Simulation summary

[r2SCAN+U+rVV10] PbFeU6O16 (lead iron uranium oxide) (space group Imm2, #44) (remark: the magnetic order is undecided): total spin moment = 12.0 μB/formula unit
[r2SCAN meta-GGA] PbMg2ZrO6 (lead magnesium zirconium oxide) (space group R-3, #148): total spin moment = 0.00 μB/formula unit